First-principles data

When Sc3MgRu2 in P4/mmm, #123 is calculated with r2SCAN, the phonon energy at 50% accumulation of the 77 K electrical resistivity is 16 meV.
When TiCu2P2 in P-3m1, #164 is calculated with r2SCAN, the phonon energy at 50% accumulation of the 77 K electrical resistivity is 18 meV.
We ran r2SCAN on Li2AgSn2 in I41/amd and found that its phonon energy at 50% accumulation of the 77 K electrical resistivity is 9.0 meV.
We ran r2SCAN on YPdZn in Pnma, #62 and found that its phonon energy at 50% accumulation of the 77 K electrical resistivity is 11 meV.
We ran r2SCAN on LaPdGa in Pnma, #62 and found that its phonon energy at 50% accumulation of the 77 K electrical resistivity is 8.1 meV.
When scandium monosulfide in P63/mmc, #194 is calculated with r2SCAN, the phonon energy at 50% accumulation of the 77 K electrical resistivity is 21 meV.
We ran r2SCAN on ScCu2Si2 in I4/mmm, #139 and found that its phonon energy at 50% accumulation of the 77 K electrical resistivity is 19 meV.
When SrAu2 in Imma, #74 is calculated with PBEsol+SOC, the phonon energy at 50% accumulation of the 77 K electrical resistivity is 6.6 meV.
We ran r2SCAN on zirconium dodecaboride in Fm-3m, #225 and found that its phonon energy at 50% accumulation of the 77 K electrical resistivity is 11 meV.
We ran PBEsol+SOC on BaAu2 in P6/mmm, #191 and found that its phonon energy at 50% accumulation of the 77 K electrical resistivity is 5.7 meV.